formula & symmetry & theory & onset of direct absorption at 1 per μm [eV] & theoretical onset above band gap [eV] & onset of direct absorption at 10 per μm [eV] & direct absorption at 589 nm [per μm] & efficiency of an ideal solar cell 0.5 μm thick by direct absorption [%] \\
\hline
C6H2PO2F5 & P21 & r²SCAN+rVV10 shifted to the HSE06 gap & 5.11 & 0.07 & 5.11 & 0.00 & 0.0 \\
monoclinic Nb$_2$RaFr$_2$O$_7$ & C2/m & r²SCAN shifted to the HSE06 gap & 4.54 & 0.78 & 5.06 & 0.00 & 0.0 \\
Li8SiO6 & P63cm & r²SCAN shifted to the HSE06 gap & 6.52 & 0.06 & 7.80 & 0.00 & 0.0 \\
trigonal TiP$_2$O$_6$F$_2$ & P$\bar{3}$m1 & r²SCAN+rVV10 shifted to the HSE06 gap & 4.51 & 0.43 & 4.86 & 0.00 & 0.0 \\